Computed values

Formula, Symmetry, Method, Sunlight absorbed by an opaque piece [%], Daylight through a 10 nm film [%], Width of hyperbolic range [eV], Mean interband ε2 from 800 to 2500 nm
Sr₂ZnGe₃, "P6₃/mmc, No. 194", DFT (r2SCAN), 54, 22, 0.00, 8.7
FePdO₄, "I4₁md, No. 109", r2SCAN+U, 60, 40, 0.00, 20
La₂Au₃As₃, "P6₃/mcm, No. 193", r2SCAN+rVV10, 54, 23, 0.00, 11
La₂YBi₃, "Immm, No. 71", r2SCAN+rVV10, 59, 34, 0.00, 11
Eu₂GaO₃F, "P4/nmm, No. 129", DFT (r2SCAN), 86, 75, 0.02, 1.0
ScIr₃Ge₇, "R3̄c, No. 167", DFT (r2SCAN), 48, 18, 0.00, 19